Calculated properties

| Compound | Space group | expt. | Method | Result |
|---|---|---|---|---|
| C₂H₂O₄·2H₂O | P2₁/c | - | r2SCAN+rVV10 | electron density of states mass 8.1 m_e; effective density of conduction states at 300 K 5.8e+20 per cm³; distance to the next conduction band 0.00 eV; hole mass 8.2 m_e; hole density of states mass 16 m_e; effective density of valence states at 300 K 1.6e+21 per cm³ |
| FrCaH₃ | Pm3̄m | - | DFT-r2SCAN | electron density of states mass 0.86 m_e; effective density of conduction states at 300 K 2e+19 per cm³; distance to the next conduction band 1.50 eV; hole mass 0.85 m_e; hole density of states mass 3.1 m_e; effective density of valence states at 300 K 1.4e+20 per cm³ |
| InAl₂N₃ | Cmc2₁ | - | DFT-r2SCAN | electron density of states mass 0.28 m_e; effective density of conduction states at 300 K 3.7e+18 per cm³; distance to the next conduction band 2.29 eV; hole mass 1.6 m_e; hole density of states mass 2.1 m_e; effective density of valence states at 300 K 7.7e+19 per cm³ |
| BiMn₂O₆ | P3̄1m | - | r2SCAN+U | electron density of states mass 2.9 m_e; effective density of conduction states at 300 K 1.3e+20 per cm³; distance to the next conduction band of its spin 0.25 eV; hole mass 2.7 m_e; hole density of states mass 7.5 m_e; effective density of valence states at 300 K 5.1e+20 per cm³ |
| Rb₃GdBr₂Cl₄ | C2 | - | r2SCAN+rVV10 | electron density of states mass 25 m_e; effective density of conduction states at 300 K 3.2e+21 per cm³; distance to the next conduction band of its spin 0.05 eV; distance to the conduction bottom of the other spin 1.12 eV; hole mass 4.7 m_e; hole density of states mass 7.6 m_e |
| NaGdCr₂O₈ | I4̄m2 | - | DFT-r2SCAN | electron density of states mass 0.76 m_e; effective density of conduction states at 300 K 1.7e+19 per cm³; distance to the next conduction band of its spin 0.41 eV; distance to the conduction bottom of the other spin 0.08 eV; hole mass 5.3 m_e; hole density of states mass 6.0 m_e |
| Sr2MoO5 | C2/m | - | DFT-r2SCAN | electron density of states mass 7.0 m_e; effective density of conduction states at 300 K 4.6e+20 per cm³; distance to the next conduction band 0.00 eV; hole mass 4.0 m_e; hole density of states mass 6.5 m_e; effective density of valence states at 300 K 4.1e+20 per cm³ |
| troilite (FeS) | P6̄2c | - | DFT-r2SCAN | electron density of states mass 13 m_e; effective density of conduction states at 300 K 1.2e+21 per cm³; distance to the next conduction band of its spin 0.00 eV; hole mass 5.6 m_e; hole density of states mass 14 m_e; effective density of valence states at 300 K 1.3e+21 per cm³ |
| AcMn₃Ga₄O₁₂ | Im3̄ | - | r2SCAN+U | electron density of states mass 10 m_e; effective density of conduction states at 300 K 8.5e+20 per cm³; distance to the next conduction band of its spin 0.00 eV; hole mass 4.1 m_e; hole density of states mass 12 m_e; effective density of valence states at 300 K 1.1e+21 per cm³ |
| LiVP₂O₇ | P2₁ | - | r2SCAN+U | electron density of states mass 11 m_e; effective density of conduction states at 300 K 8.7e+20 per cm³; distance to the next conduction band of its spin 0.00 eV; distance to the conduction bottom of the other spin 1.28 eV; hole mass 11 m_e; hole density of states mass 7.7 m_e |
| rocksalt GaN | - | GaN (hexagonal, P63mc): hole mass 0.6 m_e (298 K) | DFT-r2SCAN | electron density of states mass 0.54 m_e; effective density of conduction states at 300 K 1e+19 per cm³; hole mass 0.63 m_e; hole density of states mass 5.8 m_e; effective density of valence states at 300 K 3.5e+20 per cm³; distance to the next valence band 0.94 eV |
| C₁₂H₈Br₂FeN₄ | Pnnm | - | r2SCAN+rVV10 | electron density of states mass 8.4 m_e; effective density of conduction states at 300 K 6.1e+20 per cm³; distance to the next conduction band of its spin 0.00 eV; hole density of states mass 17 m_e; effective density of valence states at 300 K 1.7e+21 per cm³; distance to the next valence band of its spin 0.00 eV |
| KMo(SO₄)₂ | P3̄ | - | r2SCAN+U | electron density of states mass 11 m_e; effective density of conduction states at 300 K 8.9e+20 per cm³; distance to the next conduction band of its spin 0.00 eV; distance to the conduction bottom of the other spin 0.18 eV; hole mass 25 m_e; hole density of states mass 18 m_e |
| AgPdTi2F11 | C2/m | - | DFT-r2SCAN | electron density of states mass 20 m_e; effective density of conduction states at 300 K 2.2e+21 per cm³; distance to the next conduction band of its spin 0.10 eV; hole mass 5.0 m_e; hole density of states mass 14 m_e; effective density of valence states at 300 K 1.3e+21 per cm³ |
| C₆H₆ClNO₂S | Cc | - | r2SCAN+rVV10 | electron density of states mass 9.9 m_e; effective density of conduction states at 300 K 7.8e+20 per cm³; distance to the next conduction band 0.20 eV; hole mass 16 m_e; hole density of states mass 18 m_e; effective density of valence states at 300 K 2e+21 per cm³ |
| AgS₂O₇ | P1̄ | - | DFT-r2SCAN | electron density of states mass 6.0 m_e; effective density of conduction states at 300 K 3.7e+20 per cm³; distance to the next conduction band of its spin 4.72 eV; distance to the conduction bottom of the other spin 0.14 eV; hole mass 2.4 m_e; hole density of states mass 4.8 m_e |